Hf2TiGeO8 in I-42m, no. 121
functional: r2SCAN
total magnetic moment: 0.00 μB per formula unit

TbNi2As2 in Pnma, no. 62
functional: r2SCAN
remark: 4f moments left out
magnetic moment: 0.00 μB per formula unit

Pb2MnO4 in P-421c, no. 114
functional: r²SCAN+D3
remark: in its own antiferromagnetic order
net magnetic moment: 0.00 μB/formula unit

HfTa2TiO8 in Cmm2, no. 35
functional: r2SCAN
remark: another spin order may be lower
total spin moment: 1.85 μB/formula unit

Mn2CoPt2Pd3 in Amm2, no. 38
functional: PBEsol
remark: another spin order may be lower
total magnetic moment: 10.56 μB/formula unit

FeSn5 in I4/mcm, no. 140
functional: HSE12
remark: another spin order may be lower
magnetic moment per formula unit: 2.90 μB

Cd2TaNbO6 in P3, no. 143
functional: HSE06
magnetic moment: 0.00 μB per formula unit

VSn2 in P6222
functional: BEEF-vdW
remark: other calculations of this phase find no net moment
total magnetic moment: 0.87 μB per formula unit

TiSn in P-3m1
functional: PBE
remark: another spin order may be lower
magnetic moment: 1.10 μB per formula unit

Hf2TiFe4Ge4 in Immm, no. 71
functional: r2SCAN
remark: another spin order may be lower
total magnetic moment: 8.14 μB per formula unit

Ag3TaS4 in Pmn21, no. 31
functional: r2SCAN
total spin moment: 0.00 μB per formula unit

Zr4Rh2B11 in R-3m, no. 166
functional: r2SCAN
total magnetic moment: 0.00 μB/formula unit

V5SiC2 in I4/mcm
functional: LDA
magnetic moment: 0.00 μB per formula unit

Ag2CdZnF8 in P-1
functional: r2SCAN
total magnetic moment per formula unit: 0.00 μB

TiV2W in Fm-3m, no. 225
functional: r2SCAN
magnetic moment per formula unit: 2.8 μB

CuGaOS in P21/c, no. 14
functional: HSE06
magnetic moment: 0.00 μB per formula unit